Calculated properties

Task: estimate the rev-vdW-DF2 result for GeAs4Se7 (space group P-3m1).
Answer: unit cell volume (12 atoms) 276.0 Å³ and volume per atom 23.00 Å³

Task: estimate the PET-MAD-S 1.6 (machine-learned potential) result for Th4N4BrCl3 (space group I4mm).
Answer: cell volume 481.6 Å³ and number of formula units Z 2

Q: What does PBEsol give for Rb2K2Cs4Se3S (space group Fmm2)?
A: The conventional cell volume is 2051 Å³, the number of formula units Z is 4 and the volume per atom is 42.73 Å³.

Task: estimate the r²SCAN result for Hg2Zn2MgTe5 (space group Imm2).
Answer: cell volume (20 atoms) 645.4 Å³

Task: estimate the HSE06 result for HfNb2TaN4 (space group Pmm2).
Answer: unit cell volume 87.57 Å³, number of atoms in the cell 8 and volume per atom 10.95 Å³

Q: What does PBEsol give for Ru3MoZr2Si3 (space group Amm2)?
A: The unit-cell volume (18 atoms) is 268.7 Å³.

Task: estimate the HSE06+D3(BJ) result for C2H6Cd (space group P2_1/c).
Answer: cell volume 189.8 Å³, number of atoms in the cell 18 and volume per atom 10.55 Å³

Q: What does rev-vdW-DF2 give for PS2 (space group C2/m)?
A: The unit cell volume is 252.7 Å³, the number of atoms in the cell is 12 and the volume per atom is 21.06 Å³.